{"compound": "Ag2CO3", "space_group": "No. 11", "method": "r²SCAN shifted to the HSE06 gap", "computed optical absorption onset relative to E_g [eV]": 1.51, "photon energy at which the direct absorption coefficient reaches 10 μm⁻¹ [eV]": 3.83, "absorption coefficient at 589 nm from direct transitions [per μm]": 0.00, "ideal solar conversion efficiency of a 0.5 micron thick PV cell without phonon-assisted absorption [%]": 3.2}
{"compound": "K3Bi3NpS8", "space_group": "No. 166", "method": "r²SCAN+rVV10 shifted to the HSE06 gap", "computed optical absorption onset relative to E_g [eV]": 0.87, "photon energy at which the direct absorption coefficient reaches 10 μm⁻¹ [eV]": 3.75, "absorption coefficient at 589 nm from direct transitions [per μm]": 0.00, "ideal solar conversion efficiency of a 0.5 micron thick PV cell without phonon-assisted absorption [%]": 2.7}